Q: What does SevenNet-l3i5 (machine-learned potential) give for HfNbInC (space group P-3m1)?
A: The conventional cell volume is 135.9 Å³, the number of atoms in the cell is 8 and the volume per atom is 16.99 Å³.

Task: estimate the r2SCAN+rVV10 result for Mg$_{3}$Cd$_{2}$O$_{4}$(OH)$_{2}$ (space group P$\bar{3}$m1).
Answer: conventional cell volume (Z = 1) 129.6 Å³

Task: estimate the r²SCAN result for CuAlSe$_{2}$ (space group P6$_{3}$/mmc).
Answer: conventional cell volume (8 atoms) 175.7 Å³

Q: What does GGA-PBEsol give for Al$_{4}$NPBi$_{2}$ (space group Pm)?
A: The conventional cell volume is 174.7 Å³ and the number of atoms in the cell is 8.

Q: What does PBE+U give for NbMoO4 (space group Cmmm)?
A: The conventional cell volume (Z = 2) is 139.3 Å³ and the volume per atom is 11.61 Å³.

Q: What does PET-OMAD-S (machine-learned potential) give for Ge$_{3}$Sn$_{3}$S$_{2}$Se$_{4}$ (space group P$\bar{3}$m1)?
A: The conventional cell volume (12 atoms) is 273.8 Å³.

Task: estimate the GGA-PBEsol result for Fr2CsRbPt2H4 (space group Amm2).
Answer: conventional cell volume (20 atoms) 498.7 Å³

Task: estimate the GGA-PBEsol result for Cd$_{3}$Zn$_{3}$S$_{5}$Te (space group P3m1).
Answer: conventional cell volume 278.3 Å³ and number of atoms in the cell 12

Task: estimate the r²SCAN result for Ca(ClO4)2 (space group C2/m).
Answer: conventional cell volume (Z = 2) 340.8 Å³

Q: What does r²SCAN give for Hf$_{2}$Zr$_{7}$InC$_{8}$Sb (space group R3m)?
A: The conventional cell volume (hexagonal axes, Z = 6) is 1692 Å³.

Task: estimate the r²SCAN result for MoO$_{3}$ (space group Pnma).
Answer: conventional cell volume 220.8 Å³ and number of atoms in the cell 16

Q: What does HSE06+D3 give for alpha-KrF2 (space group I4/mmm)?
A: The conventional cell volume is 119.9 Å³, the number of atoms in the cell is 6 and the volume per atom is 19.99 Å³.